According to r2SCAN shifted to the HSE06 gap, monoclinic K5Y2Si4O13F [#11] has a n(589 nm) at 37° from c of 1.61, a 589 nm refractive index along an indicatrix axis inclined at 34° to a of 1.62 and an index of refraction along b at a wavelength of 589 nm of 1.63. At the r²SCAN level, dilute-limit P incorporation in face-centered cubic Pd (remark: it replaces Pd) shows a solution energy relative to the elemental solute of -0.64 eV, a solution energy referenced to the solute chemical potential at saturation of 1.67 eV and a volume change of -3.3 Å³ per solute atom. At the r2SCAN+rVV10 level, tetragonal ZnMnAl4Se8 [#81] shows a C11 of 63.5 GPa, a C12 of 30.4 GPa, a C13 of 36.7 GPa, a C33 of 67.1 GPa, a C44 of 36.2 GPa and a C66 of 32.4 GPa. According to r²SCAN, tetragonal Fe2CoGe [#123] has a mass density of 8.27 g/cm³, a cohesive energy of the solid of 4.53 eV/atom and an electronic density of states at the Fermi level N(E_F) of 0.619 per eV per atom.